Simulation summary

r²SCAN+rVV10 predicts that tetragonal CsTl6Bi2 (No. 123) has a mean Bader basin volume V_Bader of Cs of 39.8 Å³, a mean Bader basin volume V_Bader of Tl of 31.2 Å³ and a mean Bader basin volume V_Bader of Bi of 41.8 Å³.
r2SCAN meta-GGA predicts that antiperovskite Ca3GeN has a mean Bader basin volume V_Bader of Ca of 14.4 Å³, a mean Bader basin volume V_Bader of Ge of 47.4 Å³ and a mean Bader basin volume V_Bader of N of 19.3 Å³.
r2SCAN meta-GGA gives tetragonal HgGaAlS4 (No. 82) a mean Bader basin volume V_Bader of Hg of 24.1 Å³, a mean Bader basin volume V_Bader of Ga of 12.3 Å³, a mean Bader basin volume V_Bader of Al of 5.3 Å³ and a mean Bader basin volume V_Bader of S of 29.6 Å³.
r²SCAN+rVV10 predicts that BaAg2F5 (C2/m) has a mean Bader basin volume V_Bader of Ag of 15.8 Å³, a mean Bader basin volume V_Bader of Ba of 23.4 Å³ and a mean Bader basin volume V_Bader of F of 12.7 Å³.
r2SCAN meta-GGA gives Sr3CaRe2N6 (P-3m1) a mean Bader basin volume V_Bader of Sr of 19.4 Å³, a mean Bader basin volume V_Bader of Ca of 11.7 Å³, a mean Bader basin volume V_Bader of Re of 22.4 Å³ and a mean Bader basin volume V_Bader of N of 18.7 Å³.
r2SCAN meta-GGA predicts that hexagonal SrPd3Cu2 (No. 191) has a mean Bader basin volume V_Bader of Sr of 18.0 Å³, a mean Bader basin volume V_Bader of Pd of 19.7 Å³ and a mean Bader basin volume V_Bader of Cu of 13.7 Å³.
r²SCAN+U predicts that triclinic Mn3OF5 (No. 1) has a mean Bader basin volume V_Bader of Mn of 9.4 Å³, a mean Bader basin volume V_Bader of O of 14.3 Å³ and a mean Bader basin volume V_Bader of F of 13.6 Å³.
r²SCAN+rVV10 gives monoclinic Tl3Sb2AsTe6 (No. 12) a mean Bader basin volume V_Bader of Tl of 31.1 Å³, a mean Bader basin volume V_Bader of Sb of 25.6 Å³, a mean Bader basin volume V_Bader of As of 20.9 Å³ and a mean Bader basin volume V_Bader of Te of 36.9 Å³.